Computed values

When Ag2MgSe4Te (Imma, no. 74) is calculated with GGA-PBEsol (remark: without LO-TO splitting), the ω_max(Γ) is 233 1/cm.
When fluorite-type Al2Pt (Fm-3m, no. 225) is calculated with r2SCAN meta-GGA (remark: without LO-TO splitting), the ω_max(Γ) is 298 1/cm.
We ran r2SCAN meta-GGA on F8SrY2 (C2/m, no. 12) (remark: without LO-TO splitting) and found that its ω_max(Γ) is 458 1/cm.
We ran PET-OMAD-S+D3(BJ) (machine-learned potential) on As4In7N2P (Imm2, no. 44) (remark: without LO-TO splitting) and found that its ω_max(Γ) is 418 1/cm.
We ran r2SCAN meta-GGA on Ag3SO4F (P-43m) (at 8 GPa) (remark: without LO-TO splitting) and found that its ω_max(Γ) is 1096 1/cm.
We ran r2SCAN meta-GGA on BaAg2SnF8 (P2/m) (remark: without LO-TO splitting) and found that its ω_max(Γ) is 553 1/cm.
When D022 Al3Ta ((100)-plane biaxial strain: -1.5%) is calculated with EAM (force field) (remark: without LO-TO splitting), the ω_max(Γ) is 266 1/cm.
When IrSb (P63/mmc) (+2.4% uniaxial strain along [1-100]) is calculated with GGA-PBEsol (remark: without LO-TO splitting), the ω_max(Γ) is 182 1/cm.
We ran GGA-PBEsol on Rb2LiIrBr6 (P-3m1) (+2.4% biaxial strain in the (11-20) plane) (remark: without LO-TO splitting) and found that its ω_max(Γ) is 259 1/cm.
When Co2PtW (I-4m2, no. 119) is calculated with GGA-PBEsol (remark: without LO-TO splitting), the ω_max(Γ) is 240 1/cm.
When Al4SiGe3P4 (Cm) (-1% biaxial strain in the (001) plane) is calculated with r2SCAN meta-GGA (remark: without LO-TO splitting), the ω_max(Γ) is 451 1/cm.
When Si2TiZr (P21/m, no. 11) is calculated with SevenNet-l3i5 (machine-learned potential) (remark: without LO-TO splitting), the ω_max(Γ) is 411 1/cm.